{"compound": "Ga5AlN5As", "space_group": "P3m1", "method": "GGA-PBEsol", "E_f [eV/atom]": -0.41}
{"compound": "Ag3Na2KP2", "space_group": "R-3m, No. 166", "system": "neutral vacancy on the K sublattice, supercell of 32 atoms", "method": "vdW-DF3-opt2", "theoretical largest Eg near the Fermi energy [eV]": 0.681, "theoretical E_gap (HOMO-LUMO) [eV]": 0.000}
{"compound": "Ag2NiGaF7", "space_group": "Imma", "system": "(011) surface, ending in F over 2 F, Ni2Ga (out of AgNi2Ga) and 2 F, from the bulk band edges", "method": "HSE06 hybrid DFT", "E_vac − E_CBM [eV]": 4.10}
{"compound": "Ca2FePdN", "space_group": "P4/mmm", "method": "r2SCAN meta-GGA", "density of states at the Fermi level [per eV per atom]": 0.12}
{"compound": "NiCoZrSi2", "space_group": "I-4m2, No. 119", "system": "-1% [001] uniaxial strain", "method": "DFT-LDA", "total magnetic moment per atom [μB per atom]": 0.14}
{"compound": "Ag5(PO4)F2", "space_group": "Amm2", "method": "r2SCAN shifted to the HSE06 gap", "theoretical absorption onset energy minus bandgap [eV]": 1.25, "optical absorption edge at 10 μm⁻¹ (direct transitions only) [eV]": 3.65, "α at 589 nm (direct transitions only) [per μm]": 0.045, "limiting efficiency of a 0.5-micrometre-thick solar cell based on the direct absorption spectrum [%]": 5.5}
{"compound": "Au2Cs4O", "space_group": "C2/m, No. 12", "method": "r2SCAN shifted to the HSE06 gap", "refractive index in the long-wavelength limit": 2.09, "ion-clamped dielectric constant": 4.37, "589 nm refractive index": 2.28, "long-wavelength Δn": 0.065, "optical anisotropy Δn (589 nm)": 0.125, "optical absorption edge at 1 μm⁻¹ (direct transitions only) [eV]": 2.36}
{"compound": "Ca2TmSbO6", "space_group": "P21/c", "method": "HSE06 hybrid DFT", "E_f [eV/atom]": -2.79}